DFT results

compound; space group; theory; net moment [μB/atom]
Th-Mn compound ThMn2; Fd-3m; r2SCAN; 0.0
MnI2·2H2O; C2/m; r2SCAN+rVV10; 0.0
rubidium strontium tin chloride RbSr3Sn3Cl13; R3; HSEsol; 0.0
Ba2Mn2CuAlAs4; P-4m2; r2SCAN; 0.0
KHf3O5N; Pmc21; PBE; 0.0
titanium indium carbide Ti3InC2; R3m; PBEsol; 0.0
KWSbO6; Ima2; r2SCAN; 0.0
Ni-In-Pb compound Ni3InPb2; P6/mmm; r2SCAN; 0.0
sodium copper selenide Na2Cu8Se5; P3m1; HSE06; 0.0
silver magnesium fluoride AgMgF3; R-3; r2SCAN; 0.0
Ni3Se2S; Cmcm; r2SCAN; 0.0
LiLa3SiS7; P63; HSE06; 0.0
barium cobalt nitride Ba3CoN3; P63/m; PBEsol; 0.0
BiCdO2Br; P21/m; r2SCAN+rVV10; 0.0
Li3P7; R3m; r2SCAN; 0.0
cobalt(II) chloride (CoCl2); I-42d; r2SCAN+U; 0.0